Computed values

At the r2SCAN level, the Mo-Ru-Ni compound MoRu2Ni2 (Fmm2) shows a volume of the conventional unit cell of 254.8 Å³ and a number of atoms in the cell of 20.
At the r2SCAN level, MgCaZn3Te5 (magnesium calcium zinc telluride) (Imm2) shows a volume of the unit cell of 646.3 Å³, a number of atoms in the cell of 20 and a volume per atom of 32.32 Å³.
At the r2SCAN level, ordered In0.5Ga0.5AlO3 (Cm) shows a unit cell volume of 208.4 Å³, a number of atoms in the cell of 20 and a volume per atom of 10.42 Å³.
At the r2SCAN level, Fr3CsPt2H4 (Amm2) shows a unit cell volume of 549.3 Å³ and a number of atoms in the cell of 20.
According to MACE-MPA-0 (machine-learned potential), Rb2CuNiCl6 (P-3m1) has a unit-cell volume of 263.0 Å³ and a number of formula units Z of 1.
At the PBEsol level, Bi4S3OTe2 (C222) shows a unit-cell volume (20 atoms) of 501.6 Å³.
According to r2SCAN+rVV10, Ac3GeTe2I (I4122) has a unit cell volume (56 atoms) of 2322 Å³.
According to PET-OMat-S (machine-learned potential), Hf2CrMoN4 (hafnium chromium molybdenum nitride) (P4mm) (remark: not the ground state) has a volume of the unit cell of 85.96 Å³, a number of atoms in the cell of 8 and a volume per atom of 10.74 Å³.
According to HSE06, Na2CdSiSeS3 (Cm) has a unit-cell volume of 350.0 Å³ and a number of atoms in the cell of 16.
According to PET-OMat-S (machine-learned potential), HgGaAl4Se8 (mercury gallium aluminum selenide) (F-43m) has a cell volume of 1319 Å³, a number of formula units Z of 4 and a volume per atom of 23.55 Å³.
According to PET-OMat-S (machine-learned potential), cubic FeVSb has a unit cell volume (Z = 4) of 193.9 Å³.
At the SevenNet-l3i5 (machine-learned potential) level, the Mn-Fe-Pt-Ni compound MnFePtNi (P4mm) shows a volume of the unit cell of 49.28 Å³ and a number of atoms in the cell of 4.
According to r2SCAN+rVV10, MoCoPd3P5 (molybdenum cobalt palladium phosphide) (P21) has a cell volume V (Z = 8) of 1178 Å³.
According to PBE, the Ti-Mn-Ru compound Ti2MnRu (P4/mmm) has a unit cell volume (Z = 1) of 55.83 Å³.
According to PBEsol, SnGe5Se5Te (P3m1) has a volume of the conventional unit cell of 277.5 Å³ and a number of formula units Z of 1.
At the r2SCAN level, KMn3O6 (potassium manganese oxide) (P2/m) shows a cell volume V of 259.0 Å³, a number of formula units Z of 2 and a volume per atom of 12.95 Å³.